Computed values

Compound & Symmetry & Method & Result \\
\hline
Cu2 Hg1 Se4 Si1 & I-4, No. 82 & GGA-PBE & volume of the unit cell 375.3 Å³; number of atoms in the cell 16; volume per atom 23.46 Å³ \\
As3 Ga2 In2 P1 & P3m1, No. 156 & SOGGA & cell volume 195.5 Å³; number of atoms in the cell 8; volume per atom 24.43 Å³ \\
NaLiTeO4 & I-4 & SCAN0 & unit cell volume (14 atoms) 219.1 Å³ \\
AgNbO3 & Pm-3m & PET-OMat-S (machine-learned potential) & volume of the conventional unit cell 65.09 Å³; number of formula units Z 1 \\